Simulation summary

Calculations on Li2B12H12 (P21/c) with r²SCAN yield a Vzz at the Li nucleus of -0.057 ×10²¹ V/m², a Li quadrupolar asymmetry parameter ηQ of 0.67, a Li quadrupolar coupling magnitude of 0.055 MHz and a maximum lithium nuclear quadrupole resonance (NQR) frequency of 0.030 MHz.

With r2SCAN+rVV10, we obtain for monoclinic SrYAlSe4 (strontium yttrium aluminum selenide) (P2_1/m, monoclinic) a Vzz at the Al nucleus of 0.70 ×10²¹ V/m², an Al quadrupolar asymmetry parameter ηQ of 0.66, an Al quadrupolar coupling magnitude of 2.49 MHz and a maximum aluminum nuclear quadrupole resonance (NQR) frequency of 0.698 MHz.

With r²SCAN, we obtain for tetragonal Sr-Pd-Pt-Ga compound SrPdPtGa2 (P4/nmm, tetragonal) a Vzz at the Sr nucleus of 1.52 ×10²¹ V/m², a Sr quadrupolar asymmetry parameter ηQ of 0.00, a Sr quadrupolar coupling magnitude of 11.2 MHz, a maximum strontium nuclear quadrupole resonance (NQR) frequency of 1.86 MHz, a Vzz at the Pd nucleus of 8.80 ×10²¹ V/m² and a Pd quadrupolar asymmetry parameter ηQ of 0.00.

With r²SCAN, we obtain for hexagonal Nb-Sn compound NbSn2 (P6_222, hexagonal) a Vzz at the Nb nucleus of -2.04 ×10²¹ V/m², a Nb quadrupolar asymmetry parameter ηQ of 0.26, a Nb quadrupolar coupling magnitude of 15.8 MHz, a maximum niobium nuclear quadrupole resonance (NQR) frequency of 2.62 MHz, a Vzz at the Sn nucleus of -11.1 ×10²¹ V/m² and a Sn quadrupolar asymmetry parameter ηQ of 0.69.